Computed values

Crystal	Space group	Theory	Unit cell volume [Å³]	Number of atoms in the cell
AuPt$_{4}$Hf$_{5}$	P4/mmm	HSE06	185.7	10